- ordered NbMoMn₄In₀.₅Al₀.₅Sn (100) [P4/mmm]: r²SCAN+rVV10 surface energy per unit area 1.8 J m⁻²